First-principles data

compound; symmetry; method; computed Eg [eV]
CdGa4Bi4S; R3m; HSE; 0.00
Al2 Ge1 Li2 O6; C2/m; optB88-vdW; 4.79
ordered Ta0.875Nb0.125; Pmmm; TPSS; 0.00
Sb2SiTe5; P-1; r²SCAN+rVV10; 0.53